First-principles data

W3BeB3 (space group Cmcm) | DFT (r2SCAN) | cell volume (Z = 4): 278.9 Å³ | volume per atom: 9.960 Å³
cubic HfRhPdSn (space group F-43m) | SevenNet-0 (machine-learned potential) | cell volume V (16 atoms): 281.9 Å³
orthorhombic Ti$_4$RhCu (space group Cmmm) | PET-MAD-S 1.6 (machine-learned potential) | cell volume (12 atoms): 183.4 Å³
monoclinic Ta$_3$MoS$_8$ (space group Cm) | PBE+D3(BJ) | unit cell volume (Z = 2): 438.9 Å³ | volume per atom: 18.29 Å³
gamma-magnesium silver antimonide | DFT (LDA) | volume of the conventional unit cell (Z = 4): 261.4 Å³
CaPbHf2O6 (space group Imm2) | SevenNet-0+D3(BJ) (machine-learned potential) | unit cell volume (Z = 2): 267.5 Å³
tetragonal CaOsFeP$_2$ (space group I-4m2) | TM | unit cell volume (10 atoms): 149.6 Å³ | volume per atom: 14.96 Å³
tetragonal Ta$_3$Nb$_4$Rh (space group P4/mmm) | DFT (r2SCAN) | unit cell volume (8 atoms): 139.7 Å³